Simulation summary

B6Sb (R-3m), (10-11) face / r2SCAN / surface energy 1.56 J/m²
Ba4Ru3TaO12 (R-3m) / r2SCAN shifted to the HSE06 gap / theoretical onset above band gap 0.02 eV / onset of direct absorption at 10 per μm 1.66 eV / direct absorption at 589 nm 19 per μm / efficiency of an ideal solar cell 0.5 μm thick by direct absorption 29.8 %
AgNiAlF6 (P-31c) / r2SCAN+U / shear modulus 20.5 GPa / Young's modulus 55.4 GPa / Poisson ratio 0.35 / density 4.35 g/cm³ / hydrostatic bulk modulus 55.5 GPa / universal anisotropy index 1.2
amorphous Si40Ge28Se19Te13 / r2SCAN+rVV10 (remark: a learned potential made the glass) / density 4.087 g/cm³ / Young's modulus 52.745 GPa / mean coordination 3.370 / mean bond length 2.433 Å / formation energy 0.024 eV/atom
Nb2VMn3 (P4/mmm), +1% biaxial strain in the (110) plane / MACE-MPA-0 (machine-learned potential) / lowest optical phonon at the zone centre (negative if imaginary) 87.50 cm⁻¹
YMg7 (I4/mmm) / r2SCAN / shear modulus 21.7 GPa / Young's modulus 55.4 GPa / Poisson ratio 0.27 / density 2.24 g/cm³ / hydrostatic bulk modulus 40.6 GPa / universal anisotropy index 4.3
VRuSi (I4mm) / r2SCAN / density of states within about 0.2 eV of the Fermi level 0.581 states/eV per atom / mean Fermi velocity 3.665 10⁵ m/s / Drude plasma energy (mean over directions) 4.397 eV / Drude plasma energy (in the basal plane) 4.139 eV / Drude plasma energy (along c) 4.874 eV / resistivity times mean free path, ρλ (mean over directions) 10.99 10⁻¹⁶ Ω m²
Y5SbSe5 (C2/m) / HSE06 / theoretical band gap 0.00 eV